DFT results

When interstitial La in La3AlO6 in Cmc21 is calculated with DD-RSH-CAM, the (0/-) thermodynamic transition level above the valence band edge is 6.85 eV and the (0/-) thermodynamic transition level below the conduction band edge is 0.30 eV.

When substitutional nitrogen on the selenium site in Ag2La2O2SeTe in P4mm is calculated with DD-RSH-CAM (remark: further charges may be stable), the (0/-) thermodynamic transition level above the valence band edge is 0.80 eV and the (0/-) thermodynamic transition level below the conduction band edge is 1.56 eV.

We ran r2SCAN meta-GGA on N on O's site next to interstitial H in monoclinic ZrO2 in P21/c and found that its (2+/0) thermodynamic transition level above the valence band edge is 0.93 eV and its (0/2-) thermodynamic transition level above the valence band edge is 3.71 eV.

We ran r2SCAN with HSE06 band edges on a lanthanum vacancy in orthorhombic InLaO3 (remark: further charges may be stable) and found that its (2-/3-) thermodynamic transition level above the valence band edge is 1.65 eV and its (2-/3-) thermodynamic transition level below the conduction band edge is 2.65 eV.

We ran r2SCAN with HSE06 band edges on substitutional silicon on the antimony site in Bi2CuO6Sb in P21/c (remark: further charges may be stable) and found that its (0/-) thermodynamic transition level above the valence band edge is 0.68 eV and its (0/-) thermodynamic transition level below the conduction band edge is 2.19 eV.

When N on O's site in Ga2Si2O7 in P21/c (site 4e at 0.1 0.21 0.31) is calculated with r2SCAN with HSE06 band edges (remark: further charges may be stable), the (0/-) thermodynamic transition level above the valence band edge is 2.90 eV and the (0/-) thermodynamic transition level below the conduction band edge is 2.93 eV.

We ran r2SCAN meta-GGA on a molybdenum–sulfur divacancy (V_{Mo}–V_{S}) in molybdenite (MoS2) in P63/mmc (remark: a lower state of v_Mo–v_S(-1) may be missing) and found that its (0/-) thermodynamic transition level above the valence band edge is 0.15 eV and its (-/2-) thermodynamic transition level above the valence band edge is 0.56 eV.

When interstitial Al in AlVO4 in P-1 is calculated with r2SCAN with HSE06 band edges, the (3+/2+) thermodynamic transition level above the valence band edge is 1.75 eV, the (3+/2+) thermodynamic transition level below the conduction band edge is 2.97 eV, the (2+/+) thermodynamic transition level above the valence band edge is 3.13 eV, the (2+/+) thermodynamic transition level below the conduction band edge is 1.59 eV, the (+/0) thermodynamic transition level above the valence band edge is 3.50 eV and the (+/0) thermodynamic transition level below the conduction band edge is 1.21 eV.

We ran HSE06 hybrid DFT on a tellurium antisite on the cadmium site in CdTe in P6422 and found that its (2+/+) thermodynamic transition level above the valence band edge is 0.15 eV, its (2+/+) thermodynamic transition level below the conduction band edge is 0.77 eV, its (+/0) thermodynamic transition level above the valence band edge is 0.39 eV and its (+/0) thermodynamic transition level below the conduction band edge is 0.53 eV.

We ran r2SCAN+rVV10 with HSE06 band edges on substitutional lithium on the mercury site in Cd2HgSeTe2 in Cmc21 and found that its (0/-) thermodynamic transition level above the valence band edge is 0.03 eV and its (0/-) thermodynamic transition level below the conduction band edge is 0.98 eV.

When Zr on Y's site in YBO2Se in Cmc21 is calculated with HSE06 hybrid DFT, the (+/0) thermodynamic transition level above the valence band edge is 2.15 eV, the (+/0) thermodynamic transition level below the conduction band edge is 1.13 eV, the (0/-) thermodynamic transition level above the valence band edge is 3.06 eV and the (0/-) thermodynamic transition level below the conduction band edge is 0.22 eV.

We ran HSE06 hybrid DFT on a calcium vacancy in BaCaO2 in Pnma (remark: further charges may be stable) and found that its (+/0) thermodynamic transition level above the valence band edge is 0.03 eV, its (+/0) thermodynamic transition level below the conduction band edge is 4.24 eV, its (0/2-) thermodynamic transition level above the valence band edge is 0.84 eV and its (0/2-) thermodynamic transition level below the conduction band edge is 3.43 eV.

When an oxygen vacancy in F2O4Pb2S in C2/c (8f site at (-0.01, 0.26, 0.61)) is calculated with r2SCAN with HSE06 band edges (remark: further charges may be stable), the (2+/0) thermodynamic transition level above the valence band edge is 1.47 eV and the (2+/0) thermodynamic transition level below the conduction band edge is 3.58 eV.

We ran r2SCAN with HSE06 band edges on a nitrogen vacancy in Ga3N3OZn in P1 (1a position with (x, y, z) = (0.15, 0.33, 0.44)) (remark: further charges may be stable) and found that its (3+/+) thermodynamic transition level above the valence band edge is 0.34 eV, its (3+/+) thermodynamic transition level below the conduction band edge is 2.27 eV, its (+/0) thermodynamic transition level above the valence band edge is 2.55 eV and its (+/0) thermodynamic transition level below the conduction band edge is 0.06 eV.

When interstitial N in Ga27As26N in P1 is calculated with HSE06 hybrid DFT, the (+/0) thermodynamic transition level above the valence band edge is 0.22 eV, the (+/0) thermodynamic transition level below the conduction band edge is 0.85 eV, the (0/-) thermodynamic transition level above the valence band edge is 0.77 eV and the (0/-) thermodynamic transition level below the conduction band edge is 0.30 eV.

We ran HSE06 hybrid DFT on Sc on Hf's site next to interstitial Li in monoclinic HfO2 in P21/c (remark: some electrons of Sc_Hf–Li_i(-1) may be the host's own) and found that its (0/-) thermodynamic transition level above the valence band edge is 5.65 eV and its (0/-) thermodynamic transition level below the conduction band edge is 0.04 eV.